crystal  space group  method  result
trigonal Zn$_{3}$Ga$_{3}$Si$_{2}$TaO$_{14}$  P321, #150  AK13  calculated E$_{g}$^dir 4.074 eV
triclinic Ag$_{5}$Cl$_{7}$  P-1, #2  r2SCAN+rVV10  modulus of rigidity 11 GPa; elastic modulus 31 GPa
rhombohedral Co$_{2}$Ni$_{2}$Ga  R-3m, #166  DFT-r2SCAN  interband ε$_{2}$ at 0.5 eV 61; interband ε$_{2}$ at 0.75 eV 58; interband ε$_{2}$ at 1 eV 55; interband ε$_{2}$ at 1.25 eV 46; interband ε$_{2}$ at 1.5 eV 31; interband ε$_{2}$ at 2 eV 19
tetragonal B$_{5}$N$_{2}$P$_{2}$As  I-4m2, #119  GFN1-xTB (tight binding)  hole effective mass m$_{h}$* harmonically averaged over directions 0.355 m₀; isotropic shear modulus μ (Hill approximation) 163.4 GPa; Young's modulus (Voigt–Reuss–Hill average) 389.4 GPa; C11 453.9 GPa; C12 47.42 GPa